Simulation summary

[r²SCAN] Zr3PtB3 in P1 (remark: the magnetic order is undecided): max. atomic moment = 0.09 μB, magnetization = 0.01 T, abs((N_↑ − N_↓)/(N_↑ + N_↓)) at EF = 2 %
[r2SCAN+rVV10] C6H20Br2N2O2 in P-1: C44 = 5.8 GPa, C55 = 8.8 GPa, C66 = 7.5 GPa, C14 = 0.3 GPa, C15 = -1.6 GPa, C16 = 3.1 GPa
[r²SCAN] (01-11)-oriented Co2Al2Si surface in P-3m1, NM calculation: electron work function = 4.58 eV
[r²SCAN] PbTa3S6 in P6_3/mcm: mean atoms-in-molecules (AIM) basin volume for Pb = 27.6 Å³, mean atoms-in-molecules (AIM) basin volume for Ta = 13.1 Å³, mean atoms-in-molecules (AIM) basin volume for S = 24.6 Å³
[r²SCAN] Sc4RuTe in P2_1/m: ρλ along the worst axis = 45.4 ×10⁻¹⁶ Ω m²
[r²SCAN] La3Pd2Au4 in C2/m: principal component of the electric field gradient at the palladium site = 11.8 ×10²¹ V/m², quadrupole asymmetry parameter for palladium = 0.99, magnitude of CQ(Pd) = 189 MHz, highest NQR transition frequency for Pd = 50.0 MHz
[r2SCAN+rVV10] Ir(001) on Al2O3(01−12) (corundum structure) (remark: this method failed a lab check: a work of adhesion's change between two substrates): work of separation = 1.91 J m⁻², metal–substrate work of adhesion Wa (not exceeding 2σ_metal) = 1.91 J m⁻², θc = 118 °
[r2SCAN with hybrid band edges] amorphous B0.7Dy0.3O1.5 on 4H-SiC (remark: a learned potential made the glass; 4f levels left out): ΔEv (semiconductor relative to the insulator) = 2.578 eV
[r²SCAN] LaCuHf2N4 in Cmcm: root mean square displacement (RMSD) of La along the crystallographic a axis at 298 K = 0.055 Å, rms displacement of La along the b axis at 298 K = 0.058 Å, square root of the c-axis mean-square displacement (MSD) of La at 298 K = 0.083 Å, root mean square displacement (RMSD) of Cu along the crystallographic a axis at 298 K = 0.080 Å, rms displacement of Cu along the b axis at 298 K = 0.065 Å, square root of the c-axis mean-square displacement (MSD) of Cu at 298 K = 0.061 Å
[r²SCAN] Ba3Pb2(BO3)3Cl in C222_1: max. EO coefficient rij = 0.96 pm/V, (n³r)_max = 6.44 pm/V, largest electro-optic n³r normalised to the permittivity along the field = 0.33 pm/V
[r²SCAN] Ca2MgGe2O7 in P-421m (remark: has imaginary modes; without LO-TO splitting): highest Γ-point phonon frequency = 867 cm^-1
[r2SCAN+rVV10] HgPdTeO6 in P-31c: formation energy = -0.80 eV/atom
[r²SCAN] ZrTiIr in Pnma: formation energy = -0.81 eV/atom
[r2SCAN+rVV10] La3CoBi in Pm-3m: imaginary part of the interband dielectric function at 0.5 eV = 72, imaginary part of the interband dielectric function at 0.75 eV = 42, imaginary part of the interband dielectric function at 1 eV = 32, imaginary part of the interband dielectric function at 1.25 eV = 21, imaginary part of the interband dielectric function at 1.5 eV = 17, imaginary part of the interband dielectric function at 2 eV = 13
[r2SCAN+U] ZnCrTi(PO4)3 in R3c: principal component of the electric field gradient at the zinc site = -2.42 ×10²¹ V/m², quadrupole asymmetry parameter for zinc = 0.00, magnitude of CQ(Zn) = 7.14 MHz, highest NQR transition frequency for Zn = 2.14 MHz, principal component of the electric field gradient at the chromium site = 0.69 ×10²¹ V/m², quadrupole asymmetry parameter for chromium = 0.00
[r²SCAN] Na3Sr2PaO6 in C2/m: first-neighbor distance r(Pa–O) = 2.19 Å, first-neighbor distance r(Na–O) = 2.46 Å, first-neighbor distance r(Sr–O) = 2.50 Å